Computed values

Calculations on ordered Hf₀.₅Zr₀.₅Co₂ [F4̄3m] with LDA yield an enthalpy of formation of -0.46 eV per atom. Calculations on TaAuAl [P4/nmm] with HSE (remark: doubtful: it includes the strain energy of another functional's geometry) yield an enthalpy of formation of -0.28 eV per atom.